Rb₂Li₂SiO₄ (P1̄, #2) / diffusion Monte Carlo on cohesion (with LDA's fixed nodes) / DMC cohesive energy 4.76 eV per atom
Mg₃ZrB₆O₁₄ (Cm, #8) / diffusion Monte Carlo on cohesion (with LDA's fixed nodes) / DMC cohesive energy 6.48 eV per atom
MgAl₂SiN₄ (I4̄2m, #121) / diffusion Monte Carlo on cohesion (with LDA's fixed nodes) / DMC cohesive energy 5.57 eV per atom
BaC₃P₃O₉NH₁₀ (P1̄, #2) / diffusion Monte Carlo on cohesion (with LDA's fixed nodes) / DMC cohesive energy 4.59 eV per atom